According to DFT (r2SCAN), Zr2Se3S (No. 4) has a unit cell volume (12 atoms) of 273.5 Å³. At the DFT (r2SCAN) level, LiBrO3 (No. 62) shows a unit-cell volume of 234.6 Å³, a number of atoms in the cell of 20 and a volume per atom of 11.73 Å³. According to hybrid DFT (HSE06), Na2CaCrRe2B6P12 (Cm) has a unit cell volume of 677.8 Å³ and a number of atoms in the cell of 48. At the DFT (r2SCAN) level, V2Co4PtGeSi4 (I4mm) shows a cell volume of 281.3 Å³ and a number of atoms in the cell of 24. According to DFT (PBEsol), CeCrS3 (No. 62) has a unit cell volume of 359.0 Å³ and a number of formula units Z of 4. At the hybrid DFT (HSE06) level, Ga8Ti7WO28 (No. 1) shows a unit cell volume of 558.8 Å³, a number of formula units Z of 1 and a volume per atom of 12.70 Å³. At the PET-OMat-S (machine-learned potential) level, Ca2N2H (C2/c) shows a unit cell volume of 300.1 Å³, a number of atoms in the cell of 20 and a volume per atom of 15.01 Å³. At the MS-PBEl level, YB (P21/m) shows a volume of the conventional unit cell (4 atoms) of 74.13 Å³ and a volume per atom of 18.53 Å³. According to DFT (PBEsol), Cu2In4SbPS4 (C222) has a conventional cell volume of 565.5 Å³, a number of atoms in the cell of 24 and a volume per atom of 23.56 Å³. At the HSE06+D3 level, InAl3Te2S2 (Cm) shows a volume of the conventional unit cell (16 atoms) of 438.0 Å³. According to r2SCAN+rVV10, Li2TiSe3 (No. 12) has a unit-cell volume (24 atoms) of 451.7 Å³. At the hybrid DFT (HSE06) level, Sn2Si3Se6 (No. 5) shows a unit cell volume of 534.6 Å³ and a number of formula units Z of 2. According to DFT (PBEsol), ZnGeP2 (No. 160) has a unit-cell volume (hexagonal axes) of 239.2 Å³, a number of formula units Z of 3 and a volume per atom of 19.93 Å³. At the r2SCAN+SOC level, La5ZnPb3 (No. 193) shows a cell volume V of 579.8 Å³ and a number of formula units Z of 2. According to optB88-vdW, wurtzite MgO has a volume of the unit cell (4 atoms) of 49.11 Å³. At the DFT (r2SCAN) level, CaInZnSi2 (No. 119) shows a unit cell volume (10 atoms) of 209.2 Å³. According to DFT (r2SCAN), Be4BC (No. 123) has a cell volume of 44.04 Å³, a number of formula units Z of 1 and a volume per atom of 7.340 Å³. According to hybrid DFT (HSE06), InGaB2N4 (P3m1) has a unit-cell volume of 75.24 Å³, a number of formula units Z of 1 and a volume per atom of 9.405 Å³. According to DFT (PBEsol), MnNiAsBr (P3m1) has a unit cell volume (4 atoms) of 67.82 Å³. According to HISS, Li6YLuAs4 (C2/m) has a cell volume V of 410.0 Å³ and a number of formula units Z of 2. At the DFT (PBEsol) level, Cd3S2Se (No. 15) shows a unit-cell volume of 494.9 Å³, a number of atoms in the cell of 24 and a volume per atom of 20.62 Å³. According to DFT (PBEsol), ZnSnO3 (No. 5) has a volume of the conventional unit cell (10 atoms) of 166.7 Å³. At the TM level, MgGa2GeN4 (I-42m) shows a cell volume of 185.3 Å³ and a number of atoms in the cell of 16. According to hybrid DFT (HSE06), GaAl4As5 (No. 82) has a cell volume V of 458.2 Å³ and a number of formula units Z of 2. At the DFT (PBEsol) level, macedonite (PbTiO3) shows a conventional cell volume of 62.59 Å³ and a number of formula units Z of 1. According to PBE+D3(BJ), TaTe2 (No. 166) has a unit cell volume (hexagonal axes, 9 atoms) of 232.7 Å³. According to DFT (r2SCAN), PbCdSn2Te4 (No. 12) has a conventional cell volume (Z = 2) of 511.3 Å³ and a volume per atom of 31.96 Å³. At the mBEEF level, FrLiHgTe2 (No. 119) shows a unit cell volume of 355.8 Å³ and a number of formula units Z of 2. At the DFT (PBEsol) level, Mo2Hf2C3 (No. 160) shows a unit cell volume (hexagonal axes, Z = 3) of 260.8 Å³. According to DFT (PBEsol), MgCdZn2S4 (No. 8) has a cell volume V (16 atoms) of 342.4 Å³. According to hybrid DFT (HSE06), VAl4 (No. 87) has a cell volume V (Z = 2) of 149.3 Å³ and a volume per atom of 14.93 Å³. At the GAM level, In2AlN2P (No. 156) shows a unit cell volume of 210.1 Å³ and a number of atoms in the cell of 12.